formula & symmetry & theory & remark & result \\
\hline
Mo$_{2}$Si & No. 140 & PBEsol+DMFT & - & electronic heat capacity coefficient γ 5.955 mJ/(mol K²) \\
CoPt$_{3}$Ni$_{2}$ & No. 65 & PBEsol+DMFT & - & electronic heat capacity coefficient γ 62.88 mJ/(mol K²) \\
WTe3 & P21/c & r2SCAN+rVV10 & - & energy above hull 79 meV/atom; cohesive energy 3.98 eV/atom; states at Fermi level 0.26 per eV per atom; unenhanced Sommerfeld coefficient 2.48 mJ/(mol K²); density 8.46 g/cm³; formation energy with spin-orbit coupling 0.006 eV/atom \\
Co$_{3}$Ag$_{2}$Ni & No. 12 & PBEsol+DMFT & - & electronic heat capacity coefficient γ 139.44 mJ/(mol K²) \\
Sc4GeTe2S & P2/m & DFT (r2SCAN) & - & energy above hull 22 meV/atom; cohesive energy 4.90 eV/atom; states at Fermi level 0.41 per eV per atom; unenhanced Sommerfeld coefficient 7.76 mJ/(mol K²); density 5.02 g/cm³; formation energy with spin-orbit coupling -1.455 eV/atom \\
MnInMoF6 & P-31c & r2SCAN+U & - & isochoric heat capacity (50 K) 63.9 J/(mol K); isochoric heat capacity (100 K) 115.2 J/(mol K); isochoric heat capacity (200 K) 173.7 J/(mol K); isochoric heat capacity (298 K) 197.1 J/(mol K); isochoric heat capacity (600 K) 216.9 J/(mol K); isochoric heat capacity (1000 K) 221.4 J/(mol K) \\
glassy P$_{13}$Se$_{87}$ & - & r2SCAN+rVV10 & a learned potential made the glass & vibrational entropy at 300 K 5.06 k_B per atom; zero-point energy 28.0 meV/atom \\
MgAg$_{2}$ & No. 63 & DFT (r2SCAN) & - & energy above hull 20 meV/atom; cohesive energy 2.62 eV/atom; states at Fermi level 0.29 per eV per atom; unenhanced Sommerfeld coefficient 2.07 mJ/(mol K²); density 7.50 g/cm³ \\
Ca$_{5}$Pd$_{2}$Au & No. 140 & DFT (r2SCAN) & - & energy above hull 0.0 meV/atom; cohesive energy 3.39 eV/atom; states at Fermi level 0.61 per eV per atom; unenhanced Sommerfeld coefficient 11.60 mJ/(mol K²); density 4.76 g/cm³; formation energy with spin-orbit coupling -0.638 eV/atom \\
Ta3Cr8In & P3m1 & DFT (r2SCAN) & - & energy above hull 163 meV/atom; cohesive energy 4.35 eV/atom; states at Fermi level 0.55 per eV per atom; unenhanced Sommerfeld coefficient 15.5 mJ/(mol K²); density 10.8 g/cm³; formation energy with spin-orbit coupling 0.157 eV/atom \\
CoRuNi$_{16}$ & No. 12 & PBEsol+DMFT & - & electronic heat capacity coefficient γ 293.4 mJ/(mol K²) \\
PtIr$_{2}$NiGe$_{4}$ & No. 6 & PBEsol+DMFT & - & electronic heat capacity coefficient γ 4.080 mJ/(mol K²) \\
Fe$_{2}$Pd$_{4}$SeS$_{3}$ & No. 8 & PBEsol+DMFT & - & electronic heat capacity coefficient γ 15.30 mJ/(mol K²) \\
Zr$_{2}$FePdBi$_{2}$ & No. 122 & DFT (r2SCAN) & - & isochoric heat capacity (50 K) 48.0 J/(mol K); isochoric heat capacity (100 K) 102.0 J/(mol K); isochoric heat capacity (200 K) 134.4 J/(mol K); isochoric heat capacity (298 K) 142.8 J/(mol K); isochoric heat capacity (600 K) 147.6 J/(mol K); isochoric heat capacity (1000 K) 148.8 J/(mol K) \\
melt-quenched amorphous Hf$_{11}$Ni$_{8}$Si$_{6}$W$_{75}$ & - & DFT (r2SCAN) & a learned potential made the glass; some cells are partly ordered & vibrational entropy at 300 K 4.43 k_B per atom; zero-point energy 27.8 meV/atom \\
TlGeS$_{2}$ & No. 62 & r2SCAN+rVV10 & - & vibrational entropy (50 K) 36.0 J/(mol K); vibrational entropy (100 K) 73.2 J/(mol K); vibrational entropy (200 K) 125.6 J/(mol K); vibrational entropy (298 K) 161.2 J/(mol K); vibrational entropy (600 K) 228.0 J/(mol K); vibrational entropy (1000 K) 278.4 J/(mol K) \\